Computed values

At the r2SCAN+rVV10 level, orthorhombic InSe (space group Pnnm) shows a theoretical Eg of 0.88 eV. Experiment gives InSe (rhombohedral, R3m) a band gap of 1.32 eV (indirect).